First-principles data

Cd3HgSe4 (space group No. 215) | r2SCAN | Fröhlich-model mass m* of valence-band holes 0.60 m_0 | electron effective mass in the Fröhlich model 0.059 m_0
stannite Cu2ZnSiTe4 (space group I-42m) | r2SCAN | Fröhlich-model mass m* of valence-band holes 0.37 m_0 | electron effective mass in the Fröhlich model 0.22 m_0
IrSb2 (space group No. 14) | r2SCAN | Fröhlich-model mass m* of valence-band holes 0.32 m_0 | electron effective mass in the Fröhlich model 0.93 m_0